According to PET-OMAD-S (machine-learned potential), AlCdPSe (#160) has a softest optical mode frequency at q = 0 (negative if unstable) of 61.53 cm⁻¹, an average linear thermal expansion coefficient at 300 K of 4.285 ppm/K, a basal-plane linear expansion coefficient α<sub>⊥</sub> at 300 K of 3.332 ppm/K, a linear thermal expansion coefficient parallel to the c axis at 300 K of 6.191 ppm/K, a Grüneisen γ(300 K) of 0.536 and a heat capacity at constant pressure (300 K) of 90.32 J/(mol K).
At the PBEsol level, Sn (tin) (#63) shows a softest optical mode frequency at q = 0 (negative if unstable) of 17.18 cm⁻¹, an average linear thermal expansion coefficient at 300 K of 3.318 ppm/K, a Grüneisen γ(300 K) of 0.333, a heat capacity at constant pressure (300 K) of 24.23 J/(mol K) and a S(298.15 K) of 45.52 J/(mol K). Experimentally, Sn (I41/amd) has a linear thermal expansion coefficient of 23 10⁻⁶/K (solder). Experimentally, Sn (tetragonal, I41/amd) has a Grüneisen parameter of 2.2 (293 K). Experimentally, Sn (white tin, I41/amd) has a standard entropy of 51.6 J/(mol K) (298 K). Experimentally, Sn (β, I41/amd) has a heat capacity of 26.9 J/(mol K) (300 K).
According to PET-OMAD-S (machine-learned potential), AlZr<sub>2</sub>Cd (#123) has a softest optical mode frequency at q = 0 (negative if unstable) of 98.56 cm⁻¹, an average linear thermal expansion coefficient at 300 K of 8.756 ppm/K, a Grüneisen γ(300 K) of 1.274, a heat capacity at constant pressure (300 K) of 94.64 J/(mol K) and a S(298.15 K) of 134.12 J/(mol K).
At the r²SCAN level, AgInTe2 (I-42d) shows a softest optical mode frequency at q = 0 (negative if unstable) of 29.35 cm⁻¹, an average linear thermal expansion coefficient at 300 K of 7.234 ppm/K, a Grüneisen γ(300 K) of 0.762, a heat capacity at constant pressure (300 K) of 97.88 J/(mol K) and a S(298.15 K) of 191.64 J/(mol K). As measured, it has a linear thermal expansion coefficient of 5.5 10⁻⁶/K.
According to r²SCAN, CuAu-ordered CuInTe2 (P-4m2) has a softest optical mode frequency at q = 0 (negative if unstable) of 46.90 cm⁻¹, an average linear thermal expansion coefficient at 300 K of 9.261 ppm/K, a Grüneisen γ(300 K) of 1.036, a heat capacity at constant pressure (300 K) of 97.68 J/(mol K) and a S(298.15 K) of 173.48 J/(mol K). Experiment gives CuInTe2 (I-42d) a linear thermal expansion coefficient of 7.1 10⁻⁶/K and a standard entropy of 180.8 J/(mol K) (298 K, integrated from measured Cp, low-temperature calorimetry).
At the PBEsol level, Sc2InGaN4 (R-3m) shows a softest optical mode frequency at q = 0 (negative if unstable) of 90.89 cm⁻¹, an average linear thermal expansion coefficient at 300 K of 9.911 ppm/K, a basal-plane linear expansion coefficient α<sub>⊥</sub> at 300 K of 9.726 ppm/K, a linear thermal expansion coefficient parallel to the c axis at 300 K of 10.28 ppm/K, a Grüneisen γ(300 K) of 2.064 and a heat capacity at constant pressure (300 K) of 161.52 J/(mol K).
According to r²SCAN, PdY<sub>3</sub>Ba (#221) has a softest optical mode frequency at q = 0 (negative if unstable) of 26.97 cm⁻¹, an average linear thermal expansion coefficient at 300 K of 7.043 ppm/K, a Grüneisen γ(300 K) of 0.767, a heat capacity at constant pressure (300 K) of 127.25 J/(mol K) and a S(298.15 K) of 247.50 J/(mol K).
At the PET-OMAD-S (machine-learned potential) level, AlNi<sub>2</sub>Mo (#123) shows a softest optical mode frequency at q = 0 (negative if unstable) of 154.3 cm⁻¹, an average linear thermal expansion coefficient at 300 K of 10.72 ppm/K, a Grüneisen γ(300 K) of 2.123, a heat capacity at constant pressure (300 K) of 92.48 J/(mol K) and a S(298.15 K) of 109.92 J/(mol K).